{"compound": "GaIBr", "space_group": "C2/m", "method": "vdW-DF-cx", "electron effective mass [electron masses]": 0.30}
{"compound": "rock-salt GaN", "space_group": "Fm-3m", "system": "Al substituting for Ga, 6.25% Al", "method": "mBJ", "calculated widest gap near the Fermi level [eV]": 2.400, "calculated gap between filled and empty levels [eV]": 2.400, "observed": "undoped GaN (P63mc): band gap = 3.3 eV (298 K)"}
{"compound": "La2NiRh", "space_group": "Fm-3m", "method": "DFT (r2SCAN)", "colour CIELAB (L*)": 79, "colour CIELAB (a*)": -2, "colour CIELAB (b*)": 5, "colour CIELAB (C*)": 6}
{"compound": "titanium monosulphide", "space_group": "P-6m2", "system": "phosphorus dopant on a sulfur site, 1-in-27 replacement", "method": "hybrid DFT (HSE06)", "remark": "doubtful: it includes the strain energy of another functional's geometry", "substitution energy [eV]": 0.83}
{"compound": "CsCdIrBr6", "space_group": "P312", "method": "r²SCAN with spin–orbit coupling", "valence spin splitting [meV]": 58, "conduction spin splitting [meV]": 5}
{"compound": "TaNb4Au", "space_group": "P2/m", "method": "DFT (r2SCAN)", "states at Fermi level with spin-orbit coupling [per eV per atom]": 0.98}
{"compound": "ordered In0.75Al0.25As", "space_group": "P3m1", "system": "under biaxial strain of -0.75% in the (0001) plane", "method": "DFT (r2SCAN)", "lowest optical phonon at the zone centre (negative if imaginary) [cm⁻¹]": 37.92}
{"compound": "ZnCoF6", "space_group": "R-3", "method": "r²SCAN+U", "isochoric specific heat at 298 K [J/(g K)]": 0.674}
{"compound": "ZnAl2SnP4", "space_group": "I-42m", "system": "lattice fixed to that of ZnAl2SnAs4", "method": "PET-OMAD-S (machine-learned potential)", "lowest optical phonon at the zone centre (negative if imaginary) [cm⁻¹]": 95.01}
{"compound": "LaRu2As2", "space_group": "I4/mmm", "method": "DFT (r2SCAN)", "percent change of axes for 1 percent of volume (a)": 0.11, "percent change of axes for 1 percent of volume (c)": 0.79}
{"compound": "Al2PN", "space_group": "I-42d", "system": "temperature: 300, grain: 20", "method": "DFT (r2SCAN)", "lattice thermal conductivity in its best direction at 300 K by the Boltzmann equation in r2SCAN [W/(m K)]": 71.53, "mean lattice thermal conductivity with one isotope of each element at 300 K by the Boltzmann equation in r2SCAN [W/(m K)]": 69.98, "share of the heat-carrying phonons' scattering that is by four-phonon collisions at 300 K by the Boltzmann equation in r2SCAN [%]": 3.0, "free path beyond which half of the heat is carried at 300 K by the Boltzmann equation in r2SCAN [nm]": 187.9, "lattice thermal conductivity along a at 300 K by the Boltzmann equation in r2SCAN [W/(m K)]": 71.53, "lattice thermal conductivity along b at 300 K by the Boltzmann equation in r2SCAN [W/(m K)]": 71.53}
{"compound": "bismuth orthoborate", "space_group": "P21/c", "method": "DFT (r2SCAN)", "electronic permittivity by r2SCAN": 4.20}
{"compound": "NiTa3Nb2Ru6", "space_group": "P4mm", "method": "HISS", "density of states within about 0.4 eV of the Fermi level [states/eV per atom]": 0.353}
{"compound": "ordered Zn2Ga0.5Al2.5S6", "space_group": "P1", "method": "derived from HSE06, and from the study of self-trapping (r²SCAN, with the carrier's self-interaction removed), with any spin-orbit correction", "calculated band gap, with any spin-orbit shift, less the depth of the self-trapped hole's level [eV]": 1.73}
{"compound": "ordered Nb0.75Ta0.25Mo", "space_group": "P4/mmm", "method": "DFT (r2SCAN)", "density of states within about 0.2 eV of the Fermi level [states/eV per atom]": 0.572}
{"compound": "Cs2CuH4F10", "space_group": "P21/c", "method": "DFT (r2SCAN)", "calculated band gap [eV]": 0.55}
{"compound": "LaAgGa2", "space_group": "Pnma", "method": "DFT (r2SCAN)", "electrons per atom (filled shells, Ga 4s)": 1.1, "band centre from the Fermi level (filled shells, Ga 4s) [eV]": -6.65, "electrons per atom (filled shells, Ga 4p)": 2.1, "band centre from the Fermi level (filled shells, Ga 4p) [eV]": -2.88}
{"compound": "Sr10InRu4O20", "space_group": "I4/m", "system": "99Ru Mössbauer resonance", "method": "DFT (r2SCAN)", "isomer shift against Ru metal (Ru) [mm/s]": -0.19, "quadrupole coupling (Ru) [mm/s]": 0.27, "field gradient Vzz (Ru) [×10²¹ V/m²]": 3.48, "field gradient's asymmetry (Ru)": 0.40}
{"compound": "Cd2InBiO6", "space_group": "R3", "method": "MS1", "remark": "doubtful: it includes the strain energy of another functional's geometry", "formation energy [eV per atom]": -1.14}
{"compound": "NbRhCo4", "space_group": "F-43m", "method": "DFT (r2SCAN)", "remark": "doubtful", "lowest optical phonon at the zone centre (negative if imaginary) [cm⁻¹]": 110.9}
{"compound": "LiBaHgF6", "space_group": "P312", "method": "DFT (r2SCAN)", "states at the Fermi level per eV per atom of its element (Ba 5d)": 0.064, "states at the Fermi level per eV per atom of its element (Hg 5d)": 2.07, "states at the Fermi level per eV per atom of its element (F 2p)": 0.81}
{"compound": "Ti6CN2O3", "space_group": "C2/m", "system": "(1 0 0) face, 6.4 Å thick layer", "method": "DFT-PBEsol", "density of states within about 0.2 eV of the Fermi level [states/eV per atom]": 0.474}
{"compound": "YCu2Au4", "space_group": "I4/mmm", "method": "DFT (r2SCAN)", "electrons per atom (filled shells, Y 4d)": 2.1, "band centre from the Fermi level (filled shells, Y 4d) [eV]": -3.33, "electrons per atom (filled shells, Cu 3d)": 9.8, "band centre from the Fermi level (filled shells, Cu 3d) [eV]": -2.33, "electrons per atom (filled shells, Au 5d)": 9.7, "band centre from the Fermi level (filled shells, Au 5d) [eV]": -4.84}
{"compound": "Ca4Sb2S", "space_group": "I-42d", "system": "valence-band holes", "method": "HSE06 with spin–orbit coupling", "Seebeck coefficient at 600 K (doping 1e+18 per cm³) [μV/K]": 496, "Seebeck coefficient at 600 K (doping 1e+19 per cm³) [μV/K]": 304, "Seebeck coefficient at 600 K (doping 1e+20 per cm³) [μV/K]": 150, "Seebeck coefficient at 600 K (doping 1e+21 per cm³) [μV/K]": 50}